Simulation summary

When Sc3Nb [Pmm2] is calculated with DFT-r2SCAN, the J$_s$ is 0.086 T and the Fermi-level spin polarization is -19 %. We ran DFT-r2SCAN on Co4 Fe1 Ti5 [P4/mmm] and found that its J$_s$ is 0.32 T and its Fermi-level spin polarization is 64 %. We ran DFT-r2SCAN on Cr1 Mo1 Pt1 Ru1 [Pmmm] and found that its J$_s$ is 0.34 T and its Fermi-level spin polarization is -42 %. When Cl6 In1 K2 Ti1 [P-1] is calculated with r2SCAN+U+rVV10, the J$_s$ is 0.041 T. We ran DFT-r2SCAN on Y5Zn2Se2 [Cmce] and found that its J$_s$ is 0.041 T and its Fermi-level spin polarization is 35 %. We ran DFT-r2SCAN on B4 Ta2 V1 [Immm] and found that its J$_s$ is 0.010 T and its Fermi-level spin polarization is 2 %. We ran r2SCAN+U on Cl6 K2 Mn1 V1 [P2$_1$/c] and found that its J$_s$ is 0.38 T. When Fe1 Pd3 Pt2 [Cmmm] is calculated with DFT-r2SCAN, the J$_s$ is 0.66 T and the Fermi-level spin polarization is -31 %. We ran DFT-r2SCAN on Al1 Ba2 Eu1 O5 [P2$_1$] and found that its J$_s$ is 0.48 T. When F5 Na1 Pu1 [P-1] is calculated with DFT-r2SCAN, the J$_s$ is 0.48 T. We ran r2SCAN+U on MnTa3(PO4)6 [P1] and found that its J$_s$ is 0.098 T. When Li7MoO6 [P1] is calculated with r2SCAN+U, the J$_s$ is 0.092 T. We ran r2SCAN+U on Cl8 Na2 Sn1 U1 [P2/m] and found that its J$_s$ is 0.066 T. We ran r2SCAN+U on Cs2AgCeCl6 [Fm-3m] and found that its J$_s$ is 0.036 T. We ran DFT-r2SCAN on Gd1 N7 Si4 Sr1 [P6$_3$mc] and found that its J$_s$ is 0.52 T. When Br8 Hg1 Mn4 [R-3m] is calculated with r2SCAN+U+rVV10, the J$_s$ is 0.51 T. We ran DFT-r2SCAN on Fe2 Ni5 Pd2 [C2/m] and found that its J$_s$ is 1.13 T and its Fermi-level spin polarization is -61 %. When Cl6 Li1 Na1 Pa1 [P-31c] is calculated with r2SCAN+rVV10, the J$_s$ is 0.051 T. We ran DFT-r2SCAN on Mn1 Nb1 Ti1 [Imma] and found that its J$_s$ is 0.14 T and its Fermi-level spin polarization is 31 %. We ran DFT-r2SCAN on Ac1 O6 Pt1 Sn1 [P-31c] and found that its J$_s$ is 0.088 T and its Fermi-level spin polarization is -100 %. When Al7 Mg3 O22 Si4 [Amm2] is calculated with DFT-r2SCAN, the J$_s$ is 0.031 T. When Ag1 Au2 Ba8 P1 [P2/m] is calculated with DFT-r2SCAN, the J$_s$ is 0.012 T and the Fermi-level spin polarization is 2 %. We ran r2SCAN+U+rVV10 on Ca3 Cl16 Mn5 [Cm] and found that its J$_s$ is 0.098 T. We ran DFT-r2SCAN on Np1 O6 Pt1 Rb2 [I4/mmm] and found that its J$_s$ is 0.069 T and its Fermi-level spin polarization is -86 %. We ran r2SCAN+rVV10 on C$_{12}$H$_{20}$CuN$_{12}$Na$_2$O$_{18}$ [P-1] and found that its J$_s$ is 0.020 T. We ran DFT-r2SCAN on Fe3CoP4 [Pm] and found that its J$_s$ is 0.078 T and its Fermi-level spin polarization is 12 %. We ran DFT-r2SCAN on Hg1 Np2 O9 Rb3 [P-3m1] and found that its J$_s$ is 0.048 T. When Fe2 Pd5 Pt4 [P2/m] is calculated with DFT-r2SCAN, the J$_s$ is 0.67 T and the Fermi-level spin polarization is -38 %. We ran r2SCAN+U on Cl8 Np1 Rb1 Zn2 [R-3] and found that its J$_s$ is 0.14 T. We ran r2SCAN+U+rVV10 on Br6 Mg1 Tl1 V1 [C2] and found that its J$_s$ is 0.083 T. When glaserite-type K$_3$YbV$_2$O$_8$ is calculated with DFT-r2SCAN, the J$_s$ is 0.052 T. When Cr1 Mn2 Na2 O6 [C2] is calculated with r2SCAN+U, the J$_s$ is 0.19 T.